Simulation summary

compound  space group  method  volume [Å³/atom]
Mg5Al3  Amm2  EAM (force field)  20.2